Calculated properties

Q: What does r2SCAN+rVV10 give for cesium lithium iodide (Cs2Li3I5) (C2/m)?
A: The rms displacement at 298 K (Cs, a) is 0.174 Å, the rms displacement at 298 K (Cs, b) is 0.176 Å, the rms displacement at 298 K (Cs, c) is 0.208 Å, the rms displacement at 298 K (Li, a) is 0.241 Å, the rms displacement at 298 K (Li, b) is 0.214 Å and the rms displacement at 298 K (Li, c) is 0.218 Å.

Q: What does r2SCAN, for the best-conducting or the mean polarisation give for Y4BSe3 (R-3m) (remark: above a zero of ε1 at 2.05 eV that is too damped to count)?
A: The energy of the lowest plasmon for the best-conducting or the mean polarisation is 16.62 eV.

Q: What does HSE06 give for copper beryllium selenide (CuBeSe2) (I-42d) (uniaxial strain ε = +1% along [110])?
A: The density of states within about 0.2 eV of the Fermi level is 0.501 states/eV per atom.

Task: estimate the GGA-PBEsol result for ilmenite NbNaO3.
Answer: bulk modulus 82 GPa
Experiment gives NbNaO3 (Pbcm) a bulk modulus of 157.5 GPa (298 K).

Q: What does r²SCAN give for Pd3Au2Sn2 (C2/m)?
A: The mean Bader charge (Pd) is -0.29 e, the mean Bader charge (Au) is -0.37 e and the mean Bader charge (Sn) is 0.80 e.

Task: estimate the r2SCAN and r2SCAN+rVV10 result for chalcopyrite AlInAs2 (I-42d).
Answer: electronic permittivity 9.80, ionic permittivity 2.50, refractive index 3.13, birefringence 0.037, reflectance below the gap 0.266 and electronic polarisability 17.9 Å³ per formula unit

Q: What does r²SCAN give for intermetallic ZrTaGa (Fmmm)?
A: The quadrupole coupling size (Ta) is 372 MHz, the highest NQR line (Ta) is 79.3 MHz, the field gradient Vzz (Ga) is 6.64 ×10²¹ V/m², the field gradient's asymmetry (Ga) is 0.19, the quadrupole coupling size (Ga) is 27.5 MHz and the highest NQR line (Ga) is 13.8 MHz.

Task: estimate the r2SCAN with HSE06 band edges result for Mn on Sc's site in delafossite AgScO2 (R-3m) (in equilibrium with the phases into which the crystal would decompose).
Answer: formation energy with Fermi level at valence band top (charge -1) 3.13 eV

Q: What does AK13 give for magnesium mercury zinc telluride (Mg2HgZn2Te5) (R3m)?
A: The hole mass (harmonic mean over directions) is 0.397 m_e.

Task: estimate the r2SCAN shifted to the HSE06 gap result for Cu2ZrTeSe2 (C2/m).
Answer: refractive index at long wavelengths 3.35, electronic permittivity 11.2, refractive index at 589 nm 4.19, birefringence at long wavelengths 0.127, birefringence at 589 nm 1.160 and onset of direct absorption at 1 per μm 1.03 eV

Q: What does r²SCAN give for the (10-11) surface of CoSn (P6/mmm) (ending in half a plane of Co over Sn)?
A: The moment within spheres of topmost atoms (Co) is 1.79 μB.

Task: estimate the r²SCAN result for cesium vanadium oxide (CsVO3) (Pbcm) (evaluated at temperature T = 300 K).
Answer: median speed (heat carriers along the best direction) 3.2 km/s